Simulation summary

[PET-MAD-S 1.6 (machine-learned potential)] Al2InP3 [Imm2, #44]: volume of the conventional unit cell = 265.2 Å³, number of atoms in the cell = 12
[HSE06] Ge3Lu5 [P63/mcm, #193]: volume of the conventional unit cell (16 atoms) = 371.5 Å³, volume per atom = 23.22 Å³
[r2SCAN] Ge3N5Y [P21, #4]: volume of the conventional unit cell = 454.7 Å³, number of formula units Z = 4
[r2SCAN] AlBi2CuS5 [Cmc21, #36]: volume of the conventional unit cell (Z = 4) = 794.2 Å³
[r2SCAN+U] Cs7F11Mn2 [I4/mmm, #139]: volume of the conventional unit cell (Z = 2) = 882.4 Å³
[r2SCAN] F4HORbTe [C2/c, #15]: volume of the conventional unit cell = 1053 Å³, number of formula units Z = 8
[PET-MAD-S 1.6 (machine-learned potential)] H2Sr [P42/mnm, #136]: volume of the conventional unit cell = 119.1 Å³, number of formula units Z = 2
[r2SCAN+rVV10] AsCl4Hg4 [C2/m, #12]: volume of the conventional unit cell (Z = 4) = 966.2 Å³